Formula	Space group	Method	Result
BaSr3Ni4Si4	I4mm, tetragonal	HSEsol	unit cell volume 567.8 Å³; number of formula units Z 2
Y2Sc4AlInN8	Fmmm	LDA	unit-cell volume 739.7 Å³; number of formula units Z 4
ScPdGa	P-6m2, hexagonal	WC	unit cell volume 50.85 Å³; number of atoms in the cell 3
La2Pd4Zn3Hg	C222	GGA-PBEsol	cell volume V 390.1 Å³; number of formula units Z 2; volume per atom 19.51 Å³